Simulation summary

When YCu₂Zn₃ [P6/mmm] is calculated with BLYP, the cell volume is 97.58 Å³ and the number of formula units Z is 1.

We ran r²SCAN on Ge₂Si [P4₂/ncm] and found that its cell volume is 270.7 Å³ and its number of atoms in the cell is 12.

We ran MACE-MPA-0+D3(BJ) (machine-learned potential) on InAlCl₆ [C2] and found that its cell volume is 400.6 Å³, its number of formula units Z is 2 and its volume per atom is 25.04 Å³.

When Ag2ZnGeTe4 [I-4] is calculated with GGA-PBEsol, the cell volume is 473.6 Å³ and the number of formula units Z is 2.

When Te3P4 [C2/m] is calculated with rev-vdW-DF2, the cell volume (Z = 2) is 314.9 Å³.

We ran r²SCAN on ScCu₂Si₂ [I4/mmm] and found that its cell volume is 144.9 Å³ and its number of formula units Z is 2.

We ran r²SCAN+rVV10 on K₃Hg(NO₂)₄(NO₃) [Pnma] and found that its cell volume (80 atoms) is 1142 Å³.

We ran r²SCAN+rVV10 on Ag₅S₃ [C2] and found that its cell volume (144 atoms) is 2853 Å³.

When Zr₃Nb₂N₅ [C2/m] is calculated with PET-MAD-S 1.6 (machine-learned potential), the cell volume is 233.6 Å³, the number of atoms in the cell is 20 and the volume per atom is 11.68 Å³.

When TiV₂W₃N₆ [Imm2] is calculated with GGA-PBE, the cell volume is 231.9 Å³, the number of atoms in the cell is 24 and the volume per atom is 9.664 Å³.

We ran GGA-PBEsol on MnRu2Co [P3m1] and found that its cell volume (Z = 1) is 47.55 Å³.

When Sr2SnO4 [Cmce] is calculated with r²SCAN, the cell volume (Z = 4) is 416.4 Å³ and the volume per atom is 14.87 Å³.

We ran r²SCAN on Fr₂PdBr₆ [Fm-3m] and found that its cell volume (Z = 4) is 1307 Å³.

We ran SCAN+rVV10 on GeC [P-4m2] and found that its cell volume is 99.04 Å³, its number of formula units Z is 4 and its volume per atom is 12.38 Å³.

We ran HSE03 on V₂Pd₅Pt [I4/mmm] (remark: not the ground state) and found that its cell volume is 236.7 Å³ and its number of atoms in the cell is 16.

When TaNbRuCo₃ [R3m] is calculated with r²SCAN, the cell volume (hexagonal axes, Z = 3) is 244.4 Å³.

We ran GGA-PBEsol on Fe₃MnCo₂Ni₆ [Pm] and found that its cell volume is 129.2 Å³ and its number of formula units Z is 1.

We ran r²SCAN on SrPtSb [P-6m2] and found that its cell volume is 80.74 Å³ and its number of formula units Z is 1.

We ran r²SCAN-L on zinc-blende MgSe [F-43m] and found that its cell volume (Z = 4) is 207.3 Å³ and its volume per atom is 25.92 Å³.

When AgW [Pm-3m] is calculated with revPBE, the cell volume is 33.67 Å³, the number of formula units Z is 1 and the volume per atom is 16.83 Å³.

When Cd3HgS3Se [Pm] is calculated with AM05, the cell volume is 208.7 Å³ and the number of formula units Z is 1.

We ran EAM (force field) on WNi₇ [I4/mmm] and found that its cell volume is 180.7 Å³, its number of atoms in the cell is 16 and its volume per atom is 11.29 Å³.

We ran r²SCAN on Sc₂Re [R-3m] and found that its cell volume (hexagonal axes, 117 atoms) is 2421 Å³ and its volume per atom is 20.69 Å³.

When VAu₃ [P4/mmm] is calculated with r²SCAN (remark: not the ground state; doubtful), the cell volume (4 atoms) is 65.67 Å³.